Computed values

Cd2Zn3S2Te3 (R3m), 1.5 GPa by DFT (r2SCAN) -> lowest optical phonon at the zone centre (negative if imaginary) 23.63 cm⁻¹
SrZrSi3O9 (P-6c2) by DFT (r2SCAN) -> mean electron effective mass 0.97 electron masses